Simulation summary

rigid-ion Morse (force field) predicts that ZnAl2O4 spinel has a volume of the conventional unit cell (Z = 8) of 522.1 Å³ and a volume per atom of 9.322 Å³.
DFT-PBEsol gives Cs4RbLiO2Se in P4/mmm a volume of the conventional unit cell of 302.1 Å³ and a number of formula units Z of 1.
DFT-r2SCAN predicts that orthorhombic YGeNO2 in Imma, orthorhombic has a volume of the conventional unit cell (Z = 4) of 215.3 Å³.
DFT-r2SCAN predicts that orthorhombic Hf3AlN2 in Immm, orthorhombic has a volume of the conventional unit cell of 177.0 Å³, a number of atoms in the cell of 12 and a volume per atom of 14.75 Å³.
DFT-r2SCAN gives cubic Ba2Sr2Au3 in I2_13, cubic a volume of the conventional unit cell (28 atoms) of 959.0 Å³.
vdW-DF-cx predicts that trigonal SnPtSe4 in P-3m1, trigonal has a volume of the conventional unit cell (Z = 1) of 140.2 Å³.
DFT-PBE gives rhombohedral Pd3Cu3Sn2 in R-3m, rhombohedral a volume of the conventional unit cell (hexagonal axes) of 378.8 Å³ and a number of formula units Z of 3.
DFT-r2SCAN predicts that LiMg2OsH5 in P4/nmm has a volume of the conventional unit cell of 157.0 Å³ and a number of atoms in the cell of 18.
r2SCAN+D4 gives trigonal Ti3Ta2S7 in P3m1, trigonal a volume of the conventional unit cell (Z = 1) of 209.3 Å³ and a volume per atom of 17.44 Å³.
DFT-r2SCAN predicts that Ta8ZrNb in P-1 has a volume of the conventional unit cell of 184.8 Å³ and a number of formula units Z of 1.
DFT-r2SCAN gives D03 Fe3Ga a volume of the conventional unit cell of 194.6 Å³ and a number of formula units Z of 4.
DFT-r2SCAN gives cubic Sr2GeTcO6 in Fm-3m, cubic a volume of the conventional unit cell (Z = 4) of 470.8 Å³.